V (space group Im-3m), (211) surface, ending in V over V by r²SCAN → γ_surf 3.0 J/m2; vs measured: V (bcc, Im-3m): mean surface energy 2.5 J/m²
Hf3Mn2Pd (space group P4/mmm), (110) facet, 9.0 Å thin film by SevenNet-l3i5 (machine-learned potential) → γ_surf 1.5 J/m2
Co2Al3 (space group I4/mmm), (001) facet, 14.1 Å thin film by HSE (remark: doubtful: it includes the strain energy of another functional's geometry) → γ_surf 1.3 J/m2
BaSrBiAt (space group R3m), (11-20) facet, 5.0 Å thin film by rMS-RPBEl (remark: doubtful: it includes the strain energy of another functional's geometry) → γ_surf 0.3 J/m2